Simulation summary

With LDA against the same mixture relaxed again, we obtain for rhombohedral Ti11B24As (R-3m, No. 166) (compare: mixture) a LDA decomposition energy (compound minus competing-phase mixture) of 127 meV per atom.